Computed values

crystal & symmetry & method & remark & net moment [μB/formula unit] \\
\hline
hexagonal molybdenum selenide MoSe2 & P-62c & optB86b-vdW & - & 0.00 \\
LiLa3SiS7 & P63 & HSE06 hybrid DFT & - & 0.00 \\
CsCaLuF6 & F-43m & r2SCAN meta-GGA & - & 0.00 \\
hexagonal Sm3NaSiTe3S4 & P63 & HSE06 hybrid DFT & 4f moments left out & 0.00 \\
Fe7Pt & Cmmm & r2SCAN meta-GGA & another spin order may be lower & 18.98 \\
LaFe2Pb2 & I4/mmm & DFT (PBEsol) & another spin order may be lower & 5.20 \\
tetragonal gadolinium tin oxide Gd5Sn3O & I4/mcm & r2SCAN meta-GGA & - & 38.00 \\
CoMnVS4 & Cm & LDA+SOC & another spin order may be lower & 1.02 \\
rhombohedral rubidium holmium sulfide RbHoS2 & R-3m & r2SCAN meta-GGA & not the ground state & 4.0 \\
Zn2ScF7 & I4/mmm & r2SCAN meta-GGA & - & 0.00 \\
Pt7Ni5 & Pmm2 & r2SCAN meta-GGA & - & 6.54 \\
hexagonal Ho-Mg-Bi compound Ho3MgBi5 & P63/mcm & r2SCAN meta-GGA & 4f moments left out & 0.00 \\
W7Sb4Se14 & P-3 & r2SCAN+D4 & - & 0.00 \\
KBiSe2 & R-3m & r2SCAN meta-GGA & - & 0.00 \\
orthorhombic cobalt sulfide CoS2 & Pnnm & r2SCAN meta-GGA & - & 1.00 \\
monoclinic Co-Rh-Pd-Sn compound CoRhPd2Sn4 & Pm & r2SCAN meta-GGA & - & 0.00 \\